DFT results

| formula | space group | functional | remark | magnetic moment [μB per formula unit] |
|---|---|---|---|---|
| NbNaKF6 | #15 | r²SCAN | - | 1.00 |
| Rh3BaAs2 | #191 | r²SCAN | - | 0.00 |
| TiAlTa2O8 | I-4 | GGA-PBEsol | another spin order may be lower | 1.00 |
| scheelite-type ZnCaF4 | - | r²SCAN | - | 0.00 |
| TiCr3N4 | Pm-3m | WC | not the ground state | 7.14 |
| SrAs2O6 | #162 | r2SCANh | - | 0.00 |
| MgTa2O6 | P42/mnm | HSEsol | - | 0.00 |
| SnFe6LiGe3 | #160 | GGA-PBEsol | doubtful; another spin order may be lower | 9.57 |